{"compound": "niobium(IV) fluoride", "space_group": "No. 139", "system": "absolute temperature 300 K", "method": "r2SCAN+rVV10", "phonon frequency below which 50% of the heat is carried [cm⁻¹]": 94, "phonon frequency below which 90% of the heat is carried [cm⁻¹]": 296}
{"compound": "La₂OSe₂", "space_group": "No. 14", "system": "absolute temperature 600 K", "method": "r2SCAN meta-GGA", "phonon frequency below which 50% of the heat is carried [cm⁻¹]": 38, "phonon frequency below which 90% of the heat is carried [cm⁻¹]": 111}